crystal & space group & functional & result \\
\hline
Cmcm InVO4(010) on P63/mmc WSe2(0001) & - & r²SCAN+rVV10 & work of separation 0.19 J m⁻²; shortest film–substrate distance 3.12 Å; interface dipole 0.37 eV \\
Sr₂YGaCr₂O₇ & Ima2 & r²SCAN + SOC & magnetic anisotropy constant K 0.38 MJ/m³; magneto-crystalline anisotropy energy E_MCA 0.21 meV per magnetic atom \\
B1 MgO (100)/cubic ScAuSn (100) interface & - & r²SCAN+rVV10 & work of separation 0.562 J m⁻²; shortest film–substrate distance 2.42 Å; interface dipole -0.942 eV \\
Ti2AuN & P63/mmc & r2SCAN & bare plasma frequency ωpl 2.92 eV; rms electron group velocity at EF 3.27 ×10⁵ m/s; ρ0λ product 20.2 ×10⁻¹⁶ Ω m²; ωp,min 2.33 eV; highest plasma frequency ωp in any direction 3.18 eV; product of resistivity and electron mean free path along the most favourable axis 16.9 ×10⁻¹⁶ Ω m² \\